DFT results

crystal  space group  system  functional  remark  result
cubic Y2O3  Ia-3  Al on Y's site next to Al on Y's site  HSE06  shallow levels aren't counted  lowest stable charge -1 e
Cu7Ge  Fm-3m  -  r2SCAN  -  resistivity at 300 K 6 μΩ cm
Mn3Fe4  I4/mmm, no. 139  -  MACE-MPA-0 (machine-learned potential)  -  bulk modulus 108 GPa
C18H34Ge4S2  P-1, no. 2  -  r2SCAN+rVV10  -  mean Bader basin volume (Ge) 15.3 Å³; mean Bader basin volume (C) 12.7 Å³; mean Bader basin volume (H) 7.6 Å³; mean Bader basin volume (S) 27.6 Å³
Y2Mo4O15  P2_1/c, no. 14  point defect Zr(Y)  r2SCAN with HSE06 band edges  further charges may be stable  unpaired electrons (charge +1) 0.00; unpaired electrons (charge 0) 1
Na2CuNpO4  Cmmm, no. 65  temperature: 300  Boltzmann equation in PET-OMat, on a structure that the potential relaxed and DFT didn't  -  mean lattice thermal conductivity at 300 K by the Boltzmann equation in a learned potential 2.19 W/(m K); lattice thermal conductivity in its best direction at 300 K by the Boltzmann equation in a learned potential 3.05 W/(m K); lattice thermal conductivity in its worst direction at 300 K by the Boltzmann equation in a learned potential 0.85 W/(m K); ratio of the best direction's lattice thermal conductivity to the worst's at 300 K by the Boltzmann equation in a learned potential 3.59; mean lattice thermal conductivity with one isotope of each element at 300 K by the Boltzmann equation in a learned potential 2.20 W/(m K); mean width of the phonons, as a share of their frequency, at 300 K by the Boltzmann equation in a learned potential 6.50 %
Ag2BiGaSe4  P-1, no. 2  P-1 configuration  r2SCAN  -  volume 27 Å³/atom
glassy Si13.4Al11.6Hf10.2O64.7  -  -  r2SCAN+rVV10  a learned potential made the glass  electronic dielectric constant 2.95; static dielectric constant 8.86
Na3VOS3  Cmc2_1, no. 36  temperature: 300  r2SCAN  -  lattice thermal conductivity along c at 300 K by the Boltzmann equation in r2SCAN 1.62 W/(m K)
Re on AlGaAs2(110)  -  -  r2SCAN  -  interface energy 1.78 J/m²
CaMgSc4S8  R3m, no. 160  -  r2SCAN  -  electrons per atom (filled shells, Sc 3d) 1.5; electrons per atom (filled shells, S 3p) 5.0; band centre from the valence band top (filled shells, S 3p) -1.58 eV
Mo6B2Ge  P312  -  HISS  -  theoretical band gap 0.0 eV
ScTi2Ru3  P4/mmm, no. 123  point defect Va(Sc)^×, 54 atoms per supercell, pure elements as reference  PBEsol  doubtful  formation energy 4.3 eV
Ga4N3As  P3m1  -  r2SCAN  -  volume 14 Å³/atom
LaAuGa  Pnma, no. 62  -  r2SCAN  -  nearest neighbours (Au–Ga) 2.67 Å; nearest neighbours (La–Ga) 3.18 Å
TaTcSi  P-62m, no. 189  -  r2SCAN  -  states at Fermi level with spin-orbit coupling 0.67 per eV per atom
CrRu3Al2  Cmmm, no. 65  -  r2SCAN+rVV10  -  magnetic moment 0.2 μB/atom
CaScTiPt2  I-4m2  (100) surface, 8.7 Å film  r2SCAN+SOC  -  surface energy 1.4 J/m2
La4FeCuCo2Ge8  Cm  at 7.5 GPa  r2SCAN  -  theoretical band gap 0.0 eV
Cu2O (110) grown on As2S3 (010)  -  -  r2SCAN+rVV10  -  work of separation 1.12 J/m²; shortest distance across 2.15 Å
RbFe2S3  Cmcm, no. 63  -  r2SCAN+SOC  -  orbital moments (spins along [0.02 1 0], Fe) 0.032 μB; orbital moments (spins along c, Fe) 0.038 μB
KLiS  P6_3/mmc, no. 194  (11-20) surface plane, 6.2 Å slab  LDA  -  surface electron affinity 2.4 eV
Nb2W  I4/mmm, no. 139  -  r2SCAN  -  shear modulus 43.6 GPa; Young's modulus 122 GPa; Poisson ratio 0.40; density 11.9 g/cm³; hydrostatic bulk modulus 211 GPa; universal anisotropy index 1.3
Ba2TbNbO6  I4/m, no. 87  -  r2SCANh  -  electronic permittivity 4.27